- intermetallic LaTl2 [Imma, orthorhombic]: r²SCAN density 10.17 g/cc, ΔE vs. competing phases 69 meV per atom, cohesive energy of the solid 3.14 eV/atom, total DOS at the Fermi energy 0.50 per eV per atom
- intermetallic Na2Sm3Hg2Tl2 [I4/mmm, tetragonal]: PBEsol, at 300 K with vibrations mean atomic volume at T = 300 K from the PBEsol functional with lattice vibrations 27.72 Å3/atom
- CsScMo2O8 (cesium scandium molybdenum oxide) [P-3m1, trigonal]: r²SCAN E_f -2.59 eV/atom
- InBN2 [P-4m2, tetragonal]: GGA-PBE computed band gap 0.67 eV
- delafossite LaCuO2 [R-3m]: r2SCAN+D3(BJ) computed band gap 2.75 eV
- LuZnSi (lutetium zinc silicide) [I4_1md, tetragonal]: r²SCAN density 8.02 g/cc, ΔE vs. competing phases 25 meV per atom, cohesive energy of the solid 4.09 eV/atom, total DOS at the Fermi energy 0.36 per eV per atom
- Li2(BF4)F [I4_1/amd, tetragonal]: r²SCAN computed band gap 8.64 eV
- TlCrGeS4 [P2/m, monoclinic]: r²SCAN density 4.66 g/cc, ΔE vs. competing phases 58 meV per atom, cohesive energy of the solid 3.67 eV/atom
- zinc-blende GaP [F-43m]: GW (G0W0@PBE) computed band gap 2.11 eV; vs experimental value: band gap 2.35 eV (sphalerite, 298 K)
- RbLuOF2 [P4/mmm, tetragonal]: r2SCAN+rVV10 density 6.33 g/cc, ΔE vs. competing phases 134 meV per atom, cohesive energy of the solid 5.54 eV/atom
- Pt [Fm-3m]: r²SCAN electron-phonon resistivity at 300 K 10.6 μΩ·cm; vs experimental value: resistivity 10.5 μΩ cm (bulk)
- MgZnBiI (magnesium zinc bismuth iodide) [P3m1, trigonal]: SevenNet-0 (machine-learned potential) (remark: doubtful: it relaxed to a cell whose proportions differ from the given one's by over 8%) frequency of the lowest Γ-point optical mode (negative values denote imaginary frequencies) 31.54 cm⁻¹
- TlAgTiF7 (thallium silver titanium fluoride) [P2_1, monoclinic]: r2SCAN+U E_f -2.64 eV/atom
- NaCuFeF6 (sodium copper iron fluoride) [C2, monoclinic]: r²SCAN density 3.69 g/cc, ΔE vs. competing phases 26 meV per atom
- CuCr5S8 (copper chromium sulfide) [Cm, monoclinic]: r²SCAN E_f -0.95 eV/atom
- In2Ga3Sb5 (indium gallium antimonide) [Cm, monoclinic], Pb_In (site 2 of 2), 1 in 6: r²SCAN unit-cell parameter a 7.784 Å, lattice constant b 4.493 Å, c-axis lattice parameter 18.42 Å, mean distance between the dopant and its 4 nearest neighbours 2.917 Å, volumetric strain based on volume per atom 1.341 %
- zinc-blende ZnSe [F-43m, cubic], +1% biaxial strain in the (001) plane: HSE06@PBE computed band gap 2.30 eV; vs experimental value: ZnSe (F-43m): band gap 2.7 eV (p-type)
- zinc-blende CdS [F-43m], +3.6% uniaxial strain along [111]: rSCAN computed minimum direct energy gap 1.286 eV; vs experimental value: unstrained CdS (sphalerite, F-43m): band gap 2.42 eV (298 K)
- NaIn2 [P63/mmc]: GGA-PBEsol density 5.426 g/cc, average nearest-neighbor distance 3.044 Å, unit-cell parameter a 5.007 Å, c-axis lattice parameter 7.123 Å, average nearest-neighbor distance at the 14-coordinate Na site 3.422 Å
- HfTi2N3 (hafnium titanium nitride) [P-3m1, trigonal]: PET-OMAD-S (machine-learned potential) frequency of the lowest Γ-point optical mode (negative values denote imaginary frequencies) 139.7 cm⁻¹
- LiCeON [P4/nmm, tetragonal]: HSE computed band gap 2.21 eV
- TaMoS4 (tantalum molybdenum sulfide) [Pm, monoclinic]: r2SCAN with spin-orbit coupling average spin splitting at the Fermi level (r2SCAN) 125 meV
- OsSbAs [Pmn21]: HSE computed minimum vertical gap between the valence and conduction bands 1.53 eV
- La4InSnSi4 [P4/m], at 1.5 GPa: GGA-PBE electronic DOS in a window of about ±0.2 eV centered on the Fermi energy 0.450 states/eV per atom
- Hf3NbB8 [P6/mmm]: GGA-PBEsol average volume per atom 9.6 Å3/atom
- In3AlN4 (indium aluminum nitride) [Pm, monoclinic], +2% uniaxial strain along [100]: PBE0@PBE computed minimum direct energy gap 1.853 eV
- Hf3ZrN4 (hafnium zirconium nitride) [Pm-3m, cubic]: GGA-PBEsol (remark: without LO-TO splitting) ω_max(Γ) 528 cm⁻¹
- hexagonal SrNiO3: r2SCAN+U density 5.44 g/cc, ΔE vs. competing phases 17 meV per atom
- Sn2(PO4)(OH) [P1, triclinic]: r2SCAN+rVV10 E_f -1.77 eV/atom
- LiSiB [F-43m, cubic], no spin: r²SCAN E_f 0.23 eV/atom
- CaC3Cl2 [P-3m1, trigonal]: r2SCAN+rVV10 shear modulus 30 GPa, modulus of elasticity 76 GPa
- AlBP2 [P3m1, trigonal]: GGA-PBE computed minimum direct energy gap 1.208 eV